Computed values

Crystal	Space group	Method	net spin moment [μB/atom]
tetragonal rubidium mercury tin telluride (Rb2HgSnTe4)	#121	r²SCAN+rVV10	0.0